First-principles data

PBEsol gives Pt$_8$NiAg [No. 10] a volume of the unit cell of 147.7 Å³ and a number of atoms in the cell of 10.
r2SCAN+rVV10 gives Na$_2$CaI$_2$Br$_2$ [No. 12] a volume of the unit cell (Z = 2) of 459.1 Å³ and a volume per atom of 32.79 Å³.
PBEsol gives Ga6AsN5 [P31m] a volume of the unit cell of 154.0 Å³ and a number of atoms in the cell of 12.
PET-OMat-S (machine-learned potential) gives MgCd$_2$Te$_3$ [No. 156] a volume of the unit cell of 214.4 Å³ and a number of formula units Z of 1.
r2SCAN predicts that WRhPt$_4$ [No. 47] has a volume of the unit cell of 90.24 Å³ and a number of atoms in the cell of 6.
MACE-MPA-0 (machine-learned potential) predicts that luzonite Al$_{0.25}$Ga$_{0.75}$As has a volume of the unit cell of 188.8 Å³ and a number of atoms in the cell of 8.
PBEsol gives Ca$_2$Rh$_3$P [No. 166] a volume of the unit cell (hexagonal axes, Z = 3) of 294.6 Å³.
optPBE-vdW gives Ba2N [P4/nmm] a volume of the unit cell (6 atoms) of 266.4 Å³.
PBE gives hexagonal yttrium oxide [No. 164] a volume of the unit cell (5 atoms) of 68.80 Å³.
PBEsol predicts that Cd$_6$S$_5$Se [No. 8] has a volume of the unit cell (24 atoms) of 608.6 Å³.
PBEsol gives Hf$_2$ZrTaSi$_2$ [No. 42] a volume of the unit cell of 423.1 Å³ and a number of formula units Z of 4.
r2SCAN predicts that Cs$_2$Na$_2$B$_{10}$O$_{17}$ [No. 15] has a volume of the unit cell of 1525 Å³ and a number of atoms in the cell of 124.
MACE-MPA-0 (machine-learned potential) predicts that defect chalcopyrite mercury gallium telluride has a volume of the unit cell of 472.5 Å³ and a number of atoms in the cell of 14.
MACE-MPA-0 (machine-learned potential) predicts that MgCd$_2$O$_3$ [No. 36] has a volume of the unit cell (24 atoms) of 365.2 Å³.
CHGNet 0.3.0 (machine-learned potential) gives HfSnO$_4$ [No. 123] a volume of the unit cell of 66.71 Å³, a number of formula units Z of 1 and a volume per atom of 11.12 Å³.
r2SCAN gives Sr$_2$Ag$_4$In$_3$Sn [No. 115] a volume of the unit cell (Z = 1) of 255.5 Å³.